Simulation summary

compound & symmetry & theory & result \\
\hline
LaGaSb2 & C222_1 & r²SCAN+rVV10 & energy above hull 35 meV/atom; cohesive energy 4.04 eV/atom; states at Fermi level 0.22 per eV per atom; unenhanced Sommerfeld coefficient 2.12 mJ/(mol K²); density 6.82 g/cm³; formation energy with spin-orbit coupling -0.831 eV/atom \\
Li3Cd2RhO6 & C2/m & r2SCAN & energy above hull 74 meV/atom; cohesive energy 3.87 eV/atom; states at Fermi level 0.21 per eV per atom; unenhanced Sommerfeld coefficient 5.9 mJ/(mol K²); density 5.68 g/cm³ \\
ZrAuZn4 & P6/mmm & r2SCAN & energy above hull 13 meV/atom; cohesive energy 2.80 eV/atom; states at Fermi level 0.39 per eV per atom; unenhanced Sommerfeld coefficient 5.52 mJ/(mol K²); density 9.52 g/cm³; formation energy with spin-orbit coupling -0.310 eV/atom \\
Ir2Al2Si & P-3m1 & r2SCAN & energy above hull 60 meV/atom; cohesive energy 6.02 eV/atom; states at Fermi level 0.35 per eV per atom; unenhanced Sommerfeld coefficient 4.10 mJ/(mol K²); density 10.32 g/cm³; formation energy with spin-orbit coupling -0.787 eV/atom \\
NbCo & Cmcm & r2SCAN & energy above hull 69 meV/atom; cohesive energy 5.64 eV/atom; states at Fermi level 0.41 per eV per atom; unenhanced Sommerfeld coefficient 1.94 mJ/(mol K²); density 8.78 g/cm³ \\
AgMnSnSe4 & Imma & r2SCAN & energy above hull 10 meV/atom; cohesive energy 3.27 eV/atom; states at Fermi level 0.32 per eV per atom; unenhanced Sommerfeld coefficient 5.25 mJ/(mol K²); density 5.83 g/cm³; formation energy with spin-orbit coupling -0.489 eV/atom \\
La2MnRh3Sn4 & P-4m2 & r2SCAN & energy above hull 55 meV/atom; cohesive energy 4.77 eV/atom; states at Fermi level 0.59 per eV per atom; unenhanced Sommerfeld coefficient 14.0 mJ/(mol K²); density 8.31 g/cm³; formation energy with spin-orbit coupling -0.719 eV/atom \\
Hf3Au4Si2 & P-62m & r2SCAN & energy above hull 52 meV/atom; cohesive energy 5.25 eV/atom; states at Fermi level 0.33 per eV per atom; unenhanced Sommerfeld coefficient 7.02 mJ/(mol K²); density 14.36 g/cm³; formation energy with spin-orbit coupling -0.605 eV/atom \\